First-principles data

rhombohedral perovskite AlLaO$_3$, (Mg$_\text{Al}$–Mg$_\text{Al}$) defect complex / DFT-HSE06 (remark: a level of Mg_Al–Mg_Al may be missing) / net spin magnetic moment m$_s$ at defect charge -2 0 μ_B
monoclinic ZrO2 in P21/c, Si on Zr's site next to a vacancy of O / DFT-HSE06 (remark: another spin is within 0.1 eV) / net spin magnetic moment m$_s$ at defect charge -2 0 μ_B
GaAs, (C$_\text{As}$–C$_\text{As}$) defect complex / DFT-HSE06 / net spin magnetic moment m$_s$ at defect charge -2 0 μ_B
monoclinic Ga$_2$O$_3$, (Li$_\text{i}$–Zn$_\text{Ga}$) defect complex / DFT-HSE06 / net spin magnetic moment m$_s$ at defect charge +2 2 μ_B / net spin magnetic moment m$_s$ at defect charge +1 1 μ_B / net spin magnetic moment m$_s$ at defect charge 0 0 μ_B
bixbyite In$_2$O$_3$, (Ge$_\text{In}$–Al$_\text{In}$) defect complex / DFT-HSE06 / net spin magnetic moment m$_s$ at defect charge +1 0 μ_B
cubic Y$_2$O$_3$ in Ia$\bar{3}$, (V$_\text{O}$–N$_\text{O}$) defect complex / DFT-HSE06 (remark: N_O–v_O(+5) may not be converged; another spin is within 0.1 eV) / net spin magnetic moment m$_s$ at defect charge +5 2 μ_B
A-type La$_2$O$_3$, V$_\text{O}$ / DFT-HSE06 / net spin magnetic moment m$_s$ at defect charge +2 0 μ_B / net spin magnetic moment m$_s$ at defect charge +1 1 μ_B / net spin magnetic moment m$_s$ at defect charge 0 0 μ_B
CuAu-I ordered In$_{0.5}$Ga$_{0.5}$As in P$\bar{4}$m2, (V$_\text{In}$–S$_\text{As}$) defect complex, modeled as an ordered alloy / DFT-HSE06 (remark: another spin is within 0.1 eV) / net spin magnetic moment m$_s$ at defect charge 0 2 μ_B
2H-MoS$_2$, (Ti$_\text{Mo}$–P$_\text{S}$) defect complex / DFT-HSE06 (remark: P_S–Ti_Mo(-3) may not be converged) / net spin magnetic moment m$_s$ at defect charge -3 0 μ_B
h-BN in P63/mmc, Be on B's site next to C on N's site / DFT-HSE06 (remark: another spin is within 0.1 eV) / net spin magnetic moment m$_s$ at defect charge 0 2 μ_B
zinc-blende SiGe in F-43m, interstitial O, an ordered alloy / DFT-HSE06 / net spin magnetic moment m$_s$ at defect charge 0 0 μ_B
monoclinic HfO$_2$ in P2$_1$/c, (N$_\text{O}$–In$_\text{Hf}$) defect complex / DFT-HSE06 / net spin magnetic moment m$_s$ at defect charge +4 0 μ_B / net spin magnetic moment m$_s$ at defect charge +3 1 μ_B / net spin magnetic moment m$_s$ at defect charge +1 1 μ_B / net spin magnetic moment m$_s$ at defect charge -2 0 μ_B